Simulation summary

When CaCr(PO4)2 [C2/m] is calculated with r²SCAN+U, the Vzz at the Ca nucleus is -3.86 ×10²¹ V/m², the Ca-site field-gradient asymmetry parameter is 0.74, the absolute value of eQV_zz/h at the calcium nucleus is 3.81 MHz, the highest NQR transition frequency for Ca is 0.768 MHz, the Vzz at the Cr nucleus is 7.23 ×10²¹ V/m² and the Cr-site field-gradient asymmetry parameter is 0.49.

We ran r²SCAN+U on orthorhombic iron aluminum oxide (FeAl2O4) [Imma, No. 74] and found that its Vzz at the Fe nucleus is 17.1 ×10²¹ V/m² and its Fe-site field-gradient asymmetry parameter is 0.59.

When cubic Sc6Rh7Al16 intermetallic [Fm-3m, No. 225] is calculated with r²SCAN, the Vzz at the Sc nucleus is 4.80 ×10²¹ V/m², the Sc-site field-gradient asymmetry parameter is 0.00, the absolute value of eQV_zz/h at the scandium nucleus is 25.6 MHz and the highest NQR transition frequency for Sc is 5.48 MHz.

When orthorhombic magnesium ruthenium boride (Mg2Ru5B4) [Pbam, No. 55] is calculated with r²SCAN, the Vzz at the Mg nucleus is 1.43 ×10²¹ V/m², the Mg-site field-gradient asymmetry parameter is 0.67, the absolute value of eQV_zz/h at the magnesium nucleus is 6.89 MHz and the highest NQR transition frequency for Mg is 1.92 MHz.